Calculated properties

## InOsRe2Ta2 (space group P-3m1)
r2SCAN results
unit cell volume: 97.98 Å³
number of atoms in the cell: 6

## Th2YH6 (space group I4/mmm)
r2SCAN results
cell volume: 234.4 Å³
number of formula units Z: 2
volume per atom: 13.02 Å³

## MgGaInO4 (space group R3m)
MACE-MPA-0 (machine-learned potential) results
conventional cell volume (hexagonal axes): 253.6 Å³
number of atoms in the cell: 21
volume per atom: 12.08 Å³

## tetragonal spinel Fe2CuO4
r2SCAN results
volume of the unit cell (Z = 4): 294.3 Å³
volume per atom: 10.51 Å³

## TiVCN (space group R3m)
GFN1-xTB (tight binding) results
volume of the unit cell (hexagonal axes): 104.9 Å³
number of formula units Z: 3
volume per atom: 8.742 Å³

## Fe3Ni2Co (space group C2/m)
SevenNet-0 (machine-learned potential) results
unit cell volume: 135.8 Å³
number of atoms in the cell: 12
volume per atom: 11.32 Å³

## TiMoSi2C4 (space group P3m1)
r2SCAN results
volume of the conventional unit cell (Z = 1): 93.51 Å³
volume per atom: 11.69 Å³

## Sn4S7Se (space group R3m)
PBE results
conventional cell volume (hexagonal axes, 36 atoms): 895.2 Å³
volume per atom: 24.87 Å³

## MnFeSnF6 (space group C2)
MACE-MPA-0 (machine-learned potential) results
conventional cell volume: 286.9 Å³
number of atoms in the cell: 18
volume per atom: 15.94 Å³

## beta-ErH2
r2SCAN results
unit cell volume: 132.5 Å³
number of atoms in the cell: 12

## AuRb (space group Fm-3m)
PBE results
conventional cell volume: 362.2 Å³
number of formula units Z: 4

## ScLi3O3 (space group R-3)
r2SCAN results
unit-cell volume (hexagonal axes, Z = 6): 400.7 Å³